First-principles data

NbCo2Pd (P4/mmm) was studied in r²SCAN, where its energy of formation equals -0.08 eV per atom.

ZrMn$_{6}$Ge$_{6}$ (P6/mmm, hexagonal) was studied in r²SCAN, where its energy of formation equals -0.28 eV per atom.

Within r²SCAN, PaS (Fm$\bar{3}$m, cubic) is found to have an energy of formation of -1.73 eV per atom.

Ti$_{2}$V$_{3}$Al$_{3}$ (Pmmm, orthorhombic) was studied in r²SCAN, where its energy of formation equals -0.28 eV per atom.

Within r2SCAN+U+rVV10, RbTl$_{2}$TiBr$_{6}$ (P$\bar{1}$, triclinic) is found to have an energy of formation of -1.33 eV per atom.

A random solid solution of Y$_{0.738}$La$_{0.262}$OF (P4/nmm, tetragonal) was studied in r²SCAN, where its energy of formation equals -4.17 eV per atom.

Within r²SCAN, NaZnVO4 (I-4) is found to have an energy of formation of -2.23 eV per atom.

NbCoGe (Pnma) was studied in r²SCAN, where its energy of formation equals -0.42 eV per atom.

CoNi3Si8 (C2/m) was studied in r²SCAN, where its energy of formation equals -0.40 eV per atom.

Rb5KO2Te (P4/mmm) was studied in WC (remark: doubtful: it includes the strain energy of another functional's geometry), where its energy of formation equals -0.97 eV per atom.

AlW$_{3}$ (Immm, orthorhombic) was studied in RPA@r2SCAN, where its energy of formation equals 0.06 eV per atom.

Within r2SCAN+rVV10, Cs$_{2}$EuMgSb$_{2}$ (P$\bar{4}$m2, tetragonal) is found to have an energy of formation of -0.85 eV per atom.

GaAl$_{5}$P$_{5}$Sb (P3m1, trigonal) was studied in r²SCAN, where its energy of formation equals -0.59 eV per atom.

Within r²SCAN, Y$_{4}$PdAg$_{3}$ (P4/mmm, tetragonal) is found to have an energy of formation of -0.46 eV per atom.

Within r²SCAN, Sr$_{6}$PdZn (P$\bar{3}$1c, trigonal) is found to have an energy of formation of -0.20 eV per atom.

TiSn3S4Se4 (P3m1) was studied in rVV10, where its energy of formation equals -0.56 eV per atom.